Computed values

compound; space group; system; functional; remark; result; observed
Cs₃C₈; R3̄m, No. 166; -; r2SCAN+rVV10; -; "density ρ 2.50 g/cm^3; energy relative to competing phases 22 meV atom⁻¹; cohesion energy 5.87 eV atom⁻¹"; -
CaCuO2; P4/mmm; -2% uniaxial strain along [100]; SevenNet-0 (machine-learned potential); -; frequency of the lowest Γ-point optical mode (negative values denote imaginary frequencies) 96.62 cm-1; -
Ba₅SrO₆; C2/m, No. 12; conduction electrons; HSE06 + SOC; -; "Seebeck coefficient (1e+18 cm⁻³ doping, 600 K) -604 μV/K; Seebeck coefficient (1e+19 cm⁻³ doping, 600 K) -406 μV/K; Seebeck coefficient (1e+20 cm⁻³ doping, 600 K) -215 μV/K; Seebeck coefficient (1e+21 cm⁻³ doping, 600 K) -63 μV/K"; -
BaWSe4; I41/amd; -; HSE06; -; calculated energy gap 1.73 eV; -
Ba₃GeO₅; P4̄3m, No. 215; -; r²SCAN; -; "shear modulus G 25.1 GPa; Young modulus 67.9 GPa; lateral contraction ratio ν 0.35; density ρ 5.43 g/cm^3; bulk modulus 76.9 GPa; universal elastic anisotropy index 0.47"; Ba3GeO5 (tetragonal): density = 5.79 g/cm³
T′-lanthanum cuprate; I4/mmm, No. 139; -; r²SCAN; -; calculated energy gap 0.23 eV; -
MnPt9Al2; P4/mmm; -; r2SCAN + SOC; -; "magneto-crystalline anisotropy energy density K_MCA -0.63 MJ/m³; magnetocrystalline anisotropy energy -0.70 meV per magnetic atom; spin part of the magnetisation 0.30 T"; -
PbGdF₅; C2/c, No. 15; -; r²SCAN; -; average electron effective mass 0.91 m₀; -
Pd₄Au₃Sn₂; C2/m, No. 12; (100) surface plane, 8.4 Å thick film; r2SCAN+SOC; -; density of states within about 0.2 eV of the Fermi energy 0.431 states/eV per atom; -
tetragonal Ta₂Se(001)/orthorhombic Ag₂O₃(010); -; -; r2SCAN+rVV10; -; "shortest interatomic distance across the interface 1.82 Å; interface dipole -2.34 eV"; -
CaCu₂AlSi; Imm2, No. 44; -; r²SCAN; -; "number of electrons in occupied 3d states per Cu atom 9.8; occupied Cu 3d band centre relative to E_F -3.24 eV; number of electrons in occupied 3p states per Al atom 2.6; occupied Al 3p band centre relative to E_F -3.27 eV; number of electrons in occupied 3p states per Si atom 3.5; occupied Si 3p band centre relative to E_F -2.95 eV"; -
gold(III) fluoride (AuF₃); R3̄c, No. 167; -; r²SCAN; -; volume per atom 17.2 Å³/atom; -
C₄F₆; R3̄m, No. 166; pressure: 1.5 GPa; rVV10; doubtful; average electron effective mass 4.46 m₀; -
Ba₂Bi₂O₅; P2₁/c, No. 14; Bi vacancy; r2SCAN with HSE06 band edges; -; "zero-phonon line for electron capture in charge state -2 1.41 eV; lattice relaxation energy for electron capture by the -2 charge state 0.78 eV; average phonon energy for electron capture in charge state -2 29 meV; classical electron capture barrier for charge state -2 0.13 eV; photoluminescence peak energy for radiative recombination of a conduction-band electron with the defect in charge state -2 0.63 eV; FWHM at 300 K of the luminescence from electron capture by a centre of charge -2 0.50 eV"; -
Ti3N; R-3c; (10-10) surface, ending in Ti3N over Ti3N; r²SCAN; -; E_surf 2.48 J/m2; -
Zn₃MoO₅; P3, No. 143; -; r²SCAN; -; volume per atom 11.6 Å³/atom; -
Gd₁.₅Y₁.₅GaO₆; Cmc2₁, No. 36; random solid solution; r²SCAN; -; volume per atom 13.6 Å³/atom; -
glassy GeAsSe (atomic ratio Ge:As:Se = 16:31:53); -; -; r2SCAN with HSE06's shift; a learned potential made the glass; index of refraction at 1550 nm 2.773; -
silicon monoselenide (SiSe); Cmc2₁, No. 36; at T = 600 K; r2SCAN+rVV10; -; "median phonon group velocity (heat-carrying modes, minimum-κ direction) 1.4 km/s; κ-weighted median phonon lifetime for transport along the least conductive direction 26 ps"; -
Sr4YTi3O12; Im-3m; -; r²SCAN; -; "L* (CIELAB colour) 43; color coordinate a* 0.00; b* value -6; CIE 1976 a,b chroma 6"; -
VS₃O₉; Cc, No. 9; -; r2SCAN+U and HSE06; signs depend on the cell's orientation; "piezoelectric tensor component e31 0.29 C/m2; piezoelectric tensor component e32 0.62 C/m2; piezoelectric tensor component e33 0.27 C/m2; piezoelectric tensor component e35 -0.08 C/m2"; -
Ca₃Y₃MgTe₈; R3̄m, No. 166; -; r2SCAN+rVV10; -; bulk elastic modulus 46 GPa; -
SrCaPd2As2; P-3m1; -; r²SCAN; -; "second-order elastic constant C11 149 GPa; second-order elastic constant C12 90.9 GPa; second-order elastic constant C13 37.9 GPa; second-order elastic constant C33 83.8 GPa; second-order elastic constant C44 27.9 GPa; second-order elastic constant C14 3.0 GPa"; -
BaMg2P2; P-3m1; -; an optimally tuned hybrid with spin-orbit coupling; -; calculated energy gap 2.02 eV; -